DFT results

[r2SCAN+D3(BJ)-ATM] chalcostibite CuSbS₂: volume of the conventional unit cell = 329.0 Å³, number of atoms in the cell = 16